DFT results

1. LaSi5 (space group Immm): PBEsol bulk modulus B 90 GPa
2. w-AlN, Ca–Zn complex (Ca_Al–Zn_Al): HSE06 pairing energy for p-type limit, E_F = E_v (isolated defects minus complex) 0.23 eV, pairing energy for E_F = E_v + E_g/2 (isolated defects minus complex) -0.54 eV, pairing energy for n-type limit, E_F = E_c (isolated defects minus complex) -0.54 eV, pairing energy for neutral defects (isolated defects minus complex) 0.41 eV
3. Nb2In5, (100) film, about 10 Å thick, with Ga for the outermost In: PBEsol near-Fermi-level density of states (DOS, window half-width ≈ 0.2 eV) 0.797 states/eV per atom
4. Ti2VS4Te2 (space group P3m1), on the lattice of W2VS4Te2: rev-vdW-DF2 magnetic moment 0.11 Bohr magnetons per atom
5. YNiRuGa2 (space group I-4m2): r2SCAN reflectivity at 450 nm 43 %, reflectivity at 550 nm 54 %, reflectivity at 633 nm 58 %, reflectivity at 650 nm 58 %
6. V7Ge (space group Pm-3): HISS lowest zone-center optical phonon frequency (negative if imaginary) 133.6 cm-1
7. Ti2Fe2CoRhGa2 (space group P-4m2): r2SCAN formation enthalpy -0.47 eV/atom
8. TaBeSi (space group P6_3/mmc): r2SCAN r.m.s. velocity on the Fermi surface 7.39 10⁵ m/s, a-axis plasma frequency 5.42 eV, ω_p,b 5.42 eV, plasma energy along the c direction 6.25 eV
9. NZP-type RbZr2(PO4)3, Rb interstitial: r2SCAN with HSE06 band edges (remark: further charges may be stable) number of unpaired electrons (q = +1) 0.00, number of unpaired electrons (q = 0) 1
10. NaNpSe2 (space group R-3m): r2SCAN+rVV10 magnetic moment 1.00 Bohr magnetons per atom
11. 1T-SnSe2 (space group P-3m1), Pd on the Sn site, substituted fraction x = 1/9: r2SCAN+rVV10 substitution energy E_sub 0.35 eV
12. Rb4CdPu3O12 (space group Im-3m): r2SCAN+U E_hull 20 meV atom⁻¹, ρ_calc 7.24 g/cc
13. NaAl(SeO4)2 (space group C2/m): r2SCAN elastic tensor component C11 96.6 GPa, elastic tensor component C12 47.1 GPa, elastic tensor component C13 12.7 GPa, elastic tensor component C22 214 GPa, elastic tensor component C23 25.3 GPa, elastic tensor component C33 47.9 GPa
14. Li3SbO4 (space group P2/c), (110) surface, 7.6 Å film: LDA surface electron affinity χ 3.40 eV
15. CoPdZn2 (space group Fm-3m), double counting: fixed, bands: r2scan, kelvin: 600: r2SCAN+DMFT at 600 K with a fixed double counting DMFT magnetic-ion character of the band-edge states (lesser of the two edge values, 0 if there is no gap or a broad band defines it) 0.00 %
16. V2W3Cr (space group Cmmm): r2SCAN bulk resistivity times mean free path along the axis where the product is largest 10.1 ×10⁻¹⁶ Ω m²
17. Sc11Nb3O24 (space group P1), Zr on the Sc site, 1a site at x = 0.51, y = 0.51, z = 0.5, growth conditions giving the lowest defect formation energy: r2SCAN with HSE06 band edges (remark: further charges may be stable) defect formation energy with E_F halfway between the VBM and CBM -1.58 eV
18. Ni2ScTaO6 (space group R3), T = 600 K: r2SCAN+U median mean free path (MFP) of heat-conducting phonons 35 nm, median v_g of heat-carrying phonons 3.3 km/s, median relaxation time τ of the heat carriers 7.4 ps
19. InAl2Sb3 (space group Cc), Sb interstitial: HSE06 (remark: further charges may be stable) (0/−) charge transition level above the VBM 0.74 eV, (0/−) charge transition level below the CBM 0.87 eV
20. sulvanite-type Cu3TaSe4, temperature: 300: Boltzmann equation in the hybrid HSE06 average lattice thermal conductivity at 300 K from the Boltzmann transport equation (HSE06) 5.28 W/(m·K), min. principal κ_L (300 K, BTE, HSE06) 5.28 W/(m·K), κ_L anisotropy (max/min) at 300 K from the HSE06 phonon BTE 1.00, mean frequency-normalised phonon linewidth at 300 K from HSE06 Boltzmann transport 2.13 %, κ_C/(κ_P + κ_C) at 300 K (phonon BTE, HSE06) 1.52 %
21. Mg3BeS4 (space group R-3m): PET-MAD-S 1.6 (machine-learned potential) lowest zone-center optical phonon frequency (negative if imaginary) -212.0 cm-1
22. Ba2ScUS6 (space group P21/c): HSE06 calculated min. direct gap 2.43 eV
23. Y3RhPd2Sn3 (space group P-62m): r2SCAN n(Sn 5s) per atom summed over filled states 1.3, centroid of the occupied Sn 5s PDOS (E_F = 0) -7.83 eV, n(Sn 5p) per atom summed over filled states 2.9, centroid of the occupied Sn 5p PDOS (E_F = 0) -2.80 eV
24. RbSrCuF6 (space group Imma): r2SCAN shifted to the HSE06 gap lowest photon energy with direct absorption coefficient α_dir ≥ 1 μm⁻¹ 3.51 eV, calculated absorption onset energy minus bandgap 0.01 eV, lowest photon energy with direct absorption coefficient α_dir ≥ 10 μm⁻¹ 4.27 eV, α_direct at λ = 589 nm 0.00 per μm, photovoltaic efficiency limit of a 0.5 μm film from direct optical transitions 0.9 %